Calculated properties

SnNiMn (space group F-43m, cubic) was studied in r2SCAN, where its distance between the nearest manganese and nickel atoms equals 2.55 Å and its distance between the nearest nickel and tin atoms equals 2.55 Å.
Within r2SCAN+rVV10, ZnHgMg2Te4 (space group I-42m, tetragonal) is found to have a formation energy per atom of -0.67 eV atom⁻¹.
Within r2SCAN, Vac_Ba[0] in IrBaO5 (space group P-1, triclinic) (Ba-rich chemical potentials) is found to have a defect formation energy (no ionic relaxation) of 10.20 eV and a change in total magnetic moment of 4 μ_B.
Within r2SCAN, AlIn4Ag3La2 (space group P-4m2, tetragonal) is found to have an absolute value of eQV_zz/h at the aluminum nucleus of 4.80 MHz and a maximum aluminum nuclear quadrupole resonance (NQR) frequency of 1.44 MHz.
Within LDA, C4H10Se (space group P21) (at 3 GPa) is found to have a hole conductivity effective mass (directional harmonic mean) of 3.501 m_0.
Nd on Cd's site in MgCd3Se4 (space group P-43m) was studied in HSE06 (remark: 4f levels left out), where its trap level Et − Ev (+/0) equals 2.01 eV and its trap depth Ec − Et (+/0) equals 0.03 eV.
Interstitial K in amorphous La2O3 was studied in HSE06 (remark: this method failed its lab check; a learned potential made the glass; the carrier often lies away from the defect), where its standard deviation of the thermodynamic transition level ε(+1/0) with respect to the VBM, over sites equals 0.14 eV.
the Ag(111)/Sn-terminated SrSnO3(010) interface was studied in r2SCAN+rVV10 (remark: this method failed a lab check: a work of adhesion's change between two substrates), where its work of separation equals 1.25 J/m^2, its work of adhesion (lesser of the work of separation and twice the metal surface energy) equals 1.25 J/m^2 and its Young–Dupré contact angle equals 89.5 °.
VAu2 (space group Cmcm) was studied in HSE06, where its magnetic moment equals 0.00 μB/atom.
Within HSE06, Ba3AsN (space group P6_3/mmc, hexagonal) is found to have a calculated energy band gap of 1.46 eV.
Within HSE06, NaMgF3 (space group Pnma) is found to have a calculated energy band gap of 9.41 eV.
GaAgTeS (space group Pna2_1, orthorhombic) was studied in HSE06, where its calculated Eg (direct) equals 1.85 eV.
Pu2MnK3Se6 (space group C2/m, monoclinic) was studied in r2SCAN+rVV10, where its mean K Bader volume equals 21.3 Å3, its mean Mn Bader volume equals 13.5 Å3, its mean Pu Bader volume equals 20.8 Å3 and its mean Se Bader volume equals 36.5 Å3.
Within r2SCAN, Pd12CuBi3 (space group P4/mmm) is found to have an average volume per atom of 16.5 Å³/atom.
Mn2LiK3Br9 (space group P-3m1, trigonal) was studied in HSE06, where its largest absolute integrated magnetization in any Mn atomic sphere equals 4.30 μ_B.
RuRh2Al3 (space group P4/mmm) was studied in r2SCAN (remark: metallic, and in good metals electrons carry most of the heat), where its κel at 300 K from the Wiedemann–Franz relation equals 140 W m-1 K-1, its Pugh's ratio B/G equals 1.73, its vl equals 6.88 km s⁻¹, its S-wave velocity VS equals 3.93 km s⁻¹, its Debye velocity equals 4.37 km s⁻¹, its Debye temp. equals 551 K and its theoretical minimum κL equals 1.5 W m-1 K-1.
Zr3Mn2Pd (space group P4/mmm) was studied in r2SCAN, where its hyperbolic spectral bandwidth Δ(ħω) equals 0.00 eV and its interband ε2 averaged over 800–2500 nm equals 32.
La_Ba in BiBaBS4 (space group C2/m, monoclinic) was studied in r2SCAN with HSE06 band edges (remark: further charges may be stable), where its unpaired electron count at charge +2 equals 1 and its unpaired electron count at charge +1 equals 0.00.
Within r2SCAN+rVV10, a-Al0.7Hf0.3O0.97N0.46 (remark: a learned potential made the glass; this method failed its lab check; its conductivities tend to be low) is found to have an Allen-Feldman thermal conductivity at 300 K of 0.974 W m-1 K-1 and an α(300 K) of 0.397 mm²/s.
Within r2SCAN, Au3GdO6 (20-1) (space group C2/c, monoclinic) is found to have a surface formation energy of 1.24 J/m^2.
HfHO (space group P-4m2) was studied in r2SCAN+rVV10, where its rigidity modulus equals 79 GPa and its elastic modulus equals 208 GPa.
Vac_O in Pb4Zr3TiO12 (PZT 75/25) (space group I4mm, tetragonal) (8d site (0.24, 0, 0.82), growth conditions most favorable to the defect) was studied in r2SCAN with HSE06 band edges (remark: further charges may be stable; The perfect crystal gains by a distortion that a defect or a carrier set off in the larger supercell, so it is probably unstable at 0 K, and these numbers are for the undistorted form), where its defect formation energy of the +2 charge state for EF at the valence band edge equals -3.07 eV and its defect formation energy of the 0 charge state for EF at the valence band edge equals 2.27 eV.
NaCs3Ge4 (space group Pnma, orthorhombic) was studied in HSE06, where its average volume per atom equals 38.7 Å³/atom.
UAuNaTe3 (space group Cmcm, orthorhombic) was studied in HSE06, where its calculated energy band gap equals 1.06 eV.